## RbAuSnTe3 (No. 72), temperature: 300
Boltzmann equation in PET-MAD, on a structure that the potential relaxed and DFT didn't results
direction-averaged lattice thermal conductivity at 300 K from the phonon BTE with a machine-learning interatomic potential: 0.27 W m-1 K-1
κph at 300 K along the most thermally conductive direction, from the BTE using a machine learning potential (MLP): 0.39 W m-1 K-1
lowest directional lattice thermal conductivity at 300 K from the Boltzmann transport equation with a machine-learning interatomic potential: 0.21 W m-1 K-1
ratio of κL along the most conductive direction to that along the least conductive at 300 K (Boltzmann transport, ML interatomic potential): 1.84
isotopically pure mean κL at 300 K (MLIP, BTE): 0.28 W m-1 K-1
mean relative phonon linewidth at 300 K (BTE, machine-learning potential): 6.15 %